Ir₃Fe (No. 139) by r²SCAN -> anisotropy field μ0H_A (self-consistent r2SCAN) -43.6 T, κ (magnetic hardness, r2SCAN, self-consistent) 0.00, upper bound on the magnetic energy product calculated self-consistently with r²SCAN 0 kJ/m³, r²SCAN-calculated μ_0M_s 0.74 T